{"compound": "BiGaAl2O6", "space_group": "C2/c, No. 15", "method": "r²SCAN", "first-neighbor distance r(Al–O) [angstrom]": 1.80, "first-neighbor distance r(Ga–O) [angstrom]": 1.81, "first-neighbor distance r(Bi–O) [angstrom]": 2.37}
{"compound": "P-3m1 Sm2O2S(0001)/F-43m GaAs(111)B", "method": "r2SCAN+rVV10 with HSE06 band edges", "remark": "4f levels left out", "VBO (Sm2O2S − GaAs) [eV]": -1.58, "CBO (Sm2O2S − GaAs) [eV]": 1.05}
{"compound": "NiZn7", "space_group": "Fm-3m, No. 225", "method": "r²SCAN", "interband part of Im ε(ω) at a photon energy of 0.5 eV": 44, "interband part of Im ε(ω) at a photon energy of 0.75 eV": 20, "interband part of Im ε(ω) at a photon energy of 1 eV": 23, "interband part of Im ε(ω) at a photon energy of 1.25 eV": 33, "interband part of Im ε(ω) at a photon energy of 1.5 eV": 34, "interband part of Im ε(ω) at a photon energy of 2 eV": 20}
{"compound": "Rb2SrNpO4", "space_group": "P2/m, No. 10", "system": "237Np nuclear gamma resonance (NGR) spectrum", "method": "r²SCAN", "chemical isomer shift of neptunium with respect to NpAl2 [mm/s]": -5}
{"compound": "Pt2Mo-type MoNi2", "method": "PBEsol+DMFT", "largest long-lived d-shell local moment in the paramagnetic state [Bohr magnetons]": 0.094, "largest instantaneous d-shell magnetic moment [Bohr magnetons]": 1.775, "mass enhancement m*/m": 1.301}
{"compound": "Y2Zr2GaSb", "space_group": "I4mm", "method": "r²SCAN", "magnetisation μ_0M [T]": 0.21, "spin polarisation at the Fermi level [%]": -1}
{"compound": "KBeAcF6", "space_group": "P21/m, No. 11", "method": "r²SCAN", "heat of formation [eV atom⁻¹]": -3.88}
{"compound": "MgPaSbO6", "space_group": "P-31c", "method": "r²SCAN", "Sb 5p orbital occupancy per atom": 1.0, "normalized first moment of the occupied Sb 5p projected density of states about the VBM [eV]": -4.38, "O 2p orbital occupancy per atom": 4.9, "normalized first moment of the occupied O 2p projected density of states about the VBM [eV]": -2.06}
{"compound": "Sr2PdAuP2", "space_group": "P-6m2, No. 187", "method": "r²SCAN", "unscreened plasma energy of the conduction electrons [eV]": 3.80, "minimum Drude plasma frequency over polarization directions [eV]": 0.20, "first (lowest) plasmon energy [eV]": 1.70, "width of the transparent region above the plasmon frequency [eV]": 0.00, "opaque-surface solar absorptance α_sol [%]": 57, "visible light transmission (VLT) through a 10 nm film [%]": 41}
{"compound": "amorphous Co59Fe30P11", "method": "r²SCAN", "remark": "a learned potential made the glass; some cells are partly ordered", "volumetric mass density [g/cm^3]": 8.08}
{"compound": "AlPS2TeSe", "space_group": "P1, No. 1", "method": "PBEsol", "lowest Γ-point phonon frequency excluding acoustic modes (imaginary reported as negative) [cm^-1]": 61.80, "average ε_∞": 7.558, "directionally averaged long-wavelength refractive index": 2.749}
{"compound": "Sc7Mg5", "space_group": "Cm, No. 8", "system": "(2 0 -1) face", "method": "r²SCAN", "molecular H2 adsorption energy (DFT, r2SCAN) [eV]": -0.24}